Calculated properties

r2SCAN predicts that Zn2SiO5 (space group Imm2) has a closest O–O contact distance of 1.45 Å, a first-neighbor distance r(Si–O) of 1.62 Å and a first-neighbor distance r(Zn–O) of 1.94 Å.
r²SCAN+rVV10 gives La4SnBi2Se (space group P2/m) a first-neighbor distance r(La–Se) of 3.19 Å, a first-neighbor distance r(La–Sn) of 3.20 Å and a first-neighbor distance r(La–Bi) of 3.27 Å.